Calculated properties

When the (110) facet of Heusler AlPd₂Ti (film 19.7 angstroms in thickness) is calculated with HISS (remark: doubtful: it includes the strain energy of another functional's geometry), the E_surf is 1.58 J/m².

When triclinic Si₄CSn₂Ge (P1) is calculated with LAK (remark: doubtful: it includes the strain energy of another functional's geometry), the enthalpy of formation is 0.49 eV atom⁻¹.

We ran r2SCAN+U on CuCrTeO6 (P42nm) and found that its enthalpy of formation is -1.35 eV atom⁻¹.

When orthorhombic Zn₂HfSc₂ (Cmcm) is calculated with DFT (r2SCAN), the density of states at the Fermi energy including spin-orbit interaction is 0.90 per eV per atom and the cohesive energy per atom with spin-orbit coupling (SOC) is 3.64 eV atom⁻¹.

When orthorhombic InAuPdNi (Pmmm) is calculated with DFT (r2SCAN), the cell volume per atom is 15.6 Å^3/atom.

When orthorhombic Zn₂LiBS₄ (Pna2₁) is calculated with hybrid DFT (HSE06), the calculated minimum direct band gap is 3.90 eV, the density is 3.32 g/cm³ and the decomposition energy ΔEd (compound minus competing phases) is 33 meV per atom.

When orthorhombic Ba₃C (Cmme) is calculated with DFT-PBEsol, the enthalpy of formation is 0.50 eV atom⁻¹.

We ran hybrid DFT (HSE06) on orthorhombic C₁₂H₉InO₆ (Pmc2₁) and found that its calculated band-gap energy is 3.20 eV.

We ran DFT (r2SCAN) on monoclinic Ti₂MnO₅ (C2/c) and found that its density is 4.40 g/cm³, its decomposition energy ΔEd (compound minus competing phases) is 33 meV per atom and its crystal binding energy relative to isolated atoms is 6.33 eV atom⁻¹.

We ran DFT (r2SCAN) on orthorhombic ordered SrGa₀.₇₅Al₀.₂₅ (Pmm2) and found that its imaginary part of the dielectric constant due to interband transitions at 3 eV is 6.6 and its imaginary part of the dielectric constant due to interband transitions at 5 eV is 5.3.

When tetragonal CuPdTi₄ (P4/mmm) is calculated with DFT (r2SCAN), the imaginary part of the dielectric constant due to interband transitions at 0.5 eV is 75, the imaginary part of the dielectric constant due to interband transitions at 0.75 eV is 55, the imaginary part of the dielectric constant due to interband transitions at 1 eV is 32, the imaginary part of the dielectric constant due to interband transitions at 1.25 eV is 29, the imaginary part of the dielectric constant due to interband transitions at 1.5 eV is 33 and the imaginary part of the dielectric constant due to interband transitions at 2 eV is 31.

When tetragonal BaMoO₄ (barium molybdate(VI)) (I4₁/amd) is calculated with DFT (r2SCAN), the calculated band-gap energy is 4.36 eV. When BaMoO4 (scheelite, I41/a) is measured, the optical gap is 4.5 eV (powder, ball-milled 5 h at 500 rpm, crystallite size 24 nm, UV-Vis absorption).

When SrCe2O4 (Pnma) is calculated with r2SCAN+U, the ⟨V_Bader⟩(Sr) is 17.2 Å3, the ⟨V_Bader⟩(Ce) is 17.9 Å3 and the ⟨V_Bader⟩(O) is 15.3 Å3.

We ran DFT (r2SCAN) on tetragonal ordered Cd₀.₈Mg₀.₂Se (I4̄) and found that its cell volume per atom is 28.3 Å^3/atom.

When orthorhombic PtNiLa₂Si₄ (Amm2) is calculated with DFT (r2SCAN), the unscreened free-electron (Drude) plasma energy is 3.47 eV, the minimum unscreened plasma energy over polarizations is 3.30 eV, the energy of the lowest-lying plasmon is 15.09 eV, the plasmonic FOM (−Re ε/Im ε) at 633 nm is 0.06, the fraction of incident sunlight absorbed by an opaque specimen is 44 % and the visible light transmittance of a 10 nm film is 27 %.

We ran DFT (r2SCAN) on Y2Pd3Ga4 (Cmce) and found that its enthalpy of formation is -0.80 eV atom⁻¹.

We ran r2SCAN shifted to the HSE06 gap on trigonal OsCrCsO₆ (P312) and found that its static refractive index n(0) is 2.77, its high-frequency relative permittivity is 7.68, its RI at 589 nm is 2.02, its optical anisotropy Δn in the long-wavelength limit is 0.953, its birefringence at a wavelength of 589 nm is 1.035 and its photon energy hν at the 1 per micron onset of direct absorption is 1.25 eV.

When orthorhombic LaF₃ (lanthanum(III) fluoride) (Pmmn) is calculated with DFT (r2SCAN), the E_hull is 95 meV per atom, the crystal binding energy relative to isolated atoms is 6.06 eV atom⁻¹ and the density is 6.42 g/cm³. In the lab, LaF3 (P-3c1) shows a cohesive energy of 6.13 eV per atom (heats of formation) and a density of 5.99 g/cm³.

We ran hybrid DFT (HSE06) on orthorhombic ordered In₀.₂₅Ga₀.₂₅Al₀.₅N (Amm2) and found that its calculated largest energy gap near the Fermi level is 2.918 eV and its calculated electronic gap between occupied and empty levels is 2.918 eV.

When orthorhombic AuAg₃La₂Si₄ (C222) (pressurized to 4.5 GPa) is calculated with hybrid DFT (HSE06), the calculated band-gap energy is 0.00 eV.

When monoclinic PtMnLi₃O₆ (C2) is calculated with DFT (r2SCAN), the minimum manganese–oxygen bond distance d_min is 1.89 Å, the minimum platinum–oxygen bond distance d_min is 1.96 Å and the minimum lithium–oxygen bond distance d_min is 2.03 Å.

When rhombohedral ErKO₂ (R3̄m) is calculated with DFT (r2SCAN), the enthalpy of formation is -3.08 eV atom⁻¹.

When trigonal NpRbCl₆ (P3̄1c) is calculated with r2SCAN+rVV10, the minimum neptunium–chlorine bond distance d_min is 2.52 Å and the minimum rubidium–chlorine bond distance d_min is 3.31 Å.

We ran DFT (r2SCAN) on tetragonal CuMoTiHf (P4mm) and found that its enthalpy of formation is -0.12 eV atom⁻¹.